Calculated properties

According to GGA-PBE, Li2 O1 (Fm-3m, cubic) (+0.75% shear, axes [001] and [110]) has a lowest Γ-point phonon frequency excluding acoustic modes (imaginary reported as negative) of 425.8 cm^-1.